DFT results

Calculations on Mg₃Y₂CuAu (Amm2, No. 38) with PET-OMat-S (machine-learned potential) yield a unit cell volume of 328.2 Å³ and a number of formula units Z of 2.